First-principles data

monoclinic Cs2SnS2 (P21/c)
functional: r2SCAN+rVV10
formation energy: -1.11 eV per atom

ScS2 (C2/c)
functional: r2SCAN+rVV10
formation energy: -1.81 eV per atom

rhombohedral Nb2V3Ga (R-3m)
functional: r2SCAN
formation energy: -0.18 eV per atom

tetragonal Ta2Cr (I4/mmm)
functional: LDA
formation energy: 0.00 eV per atom